compound, symmetry, functional, remark, result
ZrTi2NbVN5, R3m, DFT-r2SCAN, -, "unit-cell volume (hexagonal axes, Z = 3) 304.5 Å³"
CaTiCl6, R-3, DFT-PBEsol, -, unit-cell volume (hexagonal axes) 587.8 Å³; number of formula units Z 3
sphalerite (zinc sulphide), -, PBEsol+D3, -, unit-cell volume (Z = 4) 152.5 Å³; volume per atom 19.07 Å³
NiAsTe, Immm, DFT-PBEsol, -, unit-cell volume 217.2 Å³; number of formula units Z 4
xenon, Fm-3m, r2SCAN+D3(BJ), doubtful: two programs disagree under rVV10, unit-cell volume (4 atoms) 245.1 Å³
tungsten molybdenum oxide (WMoO6), Pc, r2SCAN+rVV10, -, unit-cell volume 206.7 Å³; number of formula units Z 2
Cs2KNa4SbTe2, I4/mmm, HSE06+D3, -, unit-cell volume (Z = 2) 656.6 Å³
ordered Zr2.5Ti0.5Si2, P4/m, HISS, -, unit-cell volume (10 atoms) 179.9 Å³
chromium telluride (CrTe5), P2/m, r2SCAN+rVV10, -, unit-cell volume (Z = 1) 175.1 Å³
lutetium oxide (Lu4O), Pm-3m, DFT-PBEsol, -, unit-cell volume 105.7 Å³; number of formula units Z 1; volume per atom 21.15 Å³
zirconium manganese nickel telluride (ZrMnNi4Te6), Pm, r2SCAN+rVV10, doubtful, unit-cell volume 280.7 Å³; number of atoms in the cell 12
Mg2GeHfO6, Cc, DFT-r2SCAN, -, unit-cell volume 505.8 Å³; number of formula units Z 4; volume per atom 12.65 Å³
magnesium hafnium nitride (MgHf3N4), I4/mmm, mBEEF, -, unit-cell volume 176.2 Å³; number of formula units Z 2
hcp molybdenum, -, DFT-r2SCAN, -, unit-cell volume 32.05 Å³; number of atoms in the cell 2
Ag3Cu4O8, P-1, DFT-r2SCAN, -, unit-cell volume (15 atoms) 185.2 Å³
TiV2Sb, P42/mmc, SevenNet-0 (machine-learned potential), -, unit-cell volume (Z = 2) 124.8 Å³; volume per atom 15.60 Å³
AgV(SO4)2, C2/m, r2SCAN+U, -, unit-cell volume 308.2 Å³; number of formula units Z 2
La2Y2GePTe2, P2/m, DFT-PBEsol, -, unit-cell volume (Z = 1) 225.4 Å³
α-nickel monosulfide, -, PBE+U, -, unit-cell volume 60.92 Å³; number of formula units Z 2
ScSeBr, Pmmn, r2SCAN+rVV10, -, unit-cell volume 160.1 Å³; number of formula units Z 2; volume per atom 26.68 Å³
intermetallic Nb4CuAl, I422, DFT-PBEsol, -, unit-cell volume (12 atoms) 195.9 Å³
CuAgSb2O4, Pmn21, DFT-PBEsol, -, unit-cell volume 227.8 Å³; number of formula units Z 2
intermetallic Fe3PtNi2, C2/m, EAM (force field), -, unit-cell volume (Z = 2) 138.4 Å³; volume per atom 11.54 Å³
Pt3CoSiGe3, Pm, DFT-r2SCAN, -, unit-cell volume (Z = 1) 121.0 Å³; volume per atom 15.12 Å³